defect chalcopyrite HgAl₂Te₄ by DFT-PBEsol → crystallographic density Dx 5.728 g/cm3, average distance from each atom to its closest neighbor 2.663 Å, lattice constant a 6.129 Å, unit-cell edge length c 11.80 Å, average distance from the Al site to its 4 nearest neighbors 2.639 Å; vs expt.: density 5.81 g/cm³ (defect chalcopyrite, structure assignment marked uncertain), a = 6.004, c = 12.11 Å (defect chalcopyrite (uncertain), 298 K)